Calculated properties

amorphous NbGe (atomic ratio Nb:Ge = 78:22) was studied in DFT (r2SCAN) (remark: a learned potential made the glass), where its density equals 8.27 g/cm³.